Simulation summary

At the r2SCAN with HSE06 band edges level, $\mathrm{Ni_{Zn}}$ in Zn$_4$Se$_3$S (R3m) (lattice site 3a (0 0 0.25), growth environment most favourable for its incorporation) shows a defect formation energy at the valence band maximum (q = +2) of 0.84 eV, a defect formation energy at the valence band maximum (q = +1) of 0.20 eV, a defect formation energy at the valence band maximum (q = 0) of 0.43 eV, a defect formation energy at the valence band maximum (q = -1) of 2.28 eV and a defect formation energy at the valence band maximum (q = -2) of 5.48 eV.
At the r2SCAN meta-GGA level, Mg$_8$Ni$_2$Pt (C2/m) shows a stiffness matrix element C$_{44}$ of 38.4 GPa, a stiffness matrix element C$_{55}$ of 14.6 GPa, a stiffness matrix element C$_{66}$ of 37.2 GPa, a stiffness matrix element C$_{15}$ of -10.9 GPa, a stiffness matrix element C$_{25}$ of -2.2 GPa and a stiffness matrix element C$_{35}$ of 3.9 GPa.
At the HSE06 hybrid DFT level, infinite-layer SrCuO$_2$ shows an electron band mass of 0.79 m₀.
According to r2SCAN meta-GGA, La$_2$Mg$_4$PdPt (Amm2) has a Fermi-level DOS including spin-orbit effects of 0.51 per eV per atom.
According to r2SCAN meta-GGA, Hf$_2$Co$_2$Ag (P4/mbm) has a modulus of the cobalt nuclear quadrupole coupling e²Qq/h of 30.5 MHz, a max. NQR freq. (Co) of 6.40 MHz, a V$_{zz}$ at the Ag nucleus of 14.6 ×10²¹ V/m² and an electric field gradient asymmetry η at the silver nucleus of 0.00.
At the HSE06+SOC level, holes in Bi(HSeO3)(SeO3) (Cmc21) shows a peak thermoelectric power factor per relaxation time at 300 K of 7.9 ×10¹⁰ W/(m K² s), a peak thermoelectric power factor per relaxation time at 600 K of 13 ×10¹⁰ W/(m K² s) and a peak thermoelectric power factor per relaxation time at 900 K of 15 ×10¹⁰ W/(m K² s).
According to r2SCAN meta-GGA, TiAlGe (P4/nmm) has an interband contribution to ε$_2$ at 0.5 eV of 13, an interband contribution to ε$_2$ at 0.75 eV of 11, an interband contribution to ε$_2$ at 1 eV of 15, an interband contribution to ε$_2$ at 1.25 eV of 22, an interband contribution to ε$_2$ at 1.5 eV of 20 and an interband contribution to ε$_2$ at 2 eV of 21.
According to r2SCAN meta-GGA, Ca$_3$Mg$_2$Al$_9$ (Immm) has a width of the hyperbolic region of 0.00 eV and a mean imaginary dielectric constant ε₂ due to interband transitions at wavelengths of 800 to 2500 nm of 35.
According to r2SCAN meta-GGA, NaZnHP$_2$O$_7$ (P$\bar{1}$) (temperature: 300 K) has a phonon thermal conductivity in the a direction inside one 100 nm grain of 1.8 W/(m K), a lattice thermal conductivity along the b axis within a single 100 nm grain of 1.4 W/(m K) and an intragrain lattice thermal conductivity along c for a grain size of 100 nm of 1.4 W/(m K).
According to r2SCAN meta-GGA, B3 K1 O9 Zn4 (P2/c, monoclinic) has a V$_{zz}$ at the K nucleus of 3.10 ×10²¹ V/m², an electric field gradient asymmetry η at the potassium nucleus of 0.36, a modulus of the potassium nuclear quadrupole coupling e²Qq/h of 4.52 MHz and a max. NQR freq. (K) of 2.31 MHz.
According to rVV10, WOCl$_4$ (I4) has a softest optical mode frequency at q = 0 (negative if unstable) of 83.45 1/cm.
According to r2SCAN meta-GGA, CaLaPdGe$_2$ (C2/m) has a N(E$_F$) of 0.41 per eV per atom.
According to DFT (PBEsol), L12 Ni$_3$Mn (Pm$\bar{3}$m) (keeping the Ni$_3$Pd lattice) has a near-Fermi-level density of states (DOS, window half-width ≈ 0.2 eV) of 1.087 states/eV per atom, a spin polarisation near the Fermi level of 1.23 % and a largest local spin magnetic moment μ$_{spin}$ of 3.240 μ_B. Experiment gives unstrained Ni3Mn (Pm-3m) an ordered moment of 3.18 μB (powder, for Mn, ordered, W = 0.905, neutron diffraction).
At the MACE-MPA-0+D3(BJ) (machine-learned potential) level, CN$_6$O (Pnma) (pressure: 4 GPa) (remark: without LO-TO splitting) shows a highest optical phonon frequency at Γ of 2215 1/cm.
According to r2SCAN meta-GGA, Ga (R$\bar{3}$m) has a near-Fermi-level density of states (DOS, window half-width ≈ 0.4 eV) of 0.227 states/eV per atom.
At the r2SCAN+D3(BJ)-ATM level, Zn3ScAlS6 (R3m) shows a formation enthalpy of -1.21 eV/atom.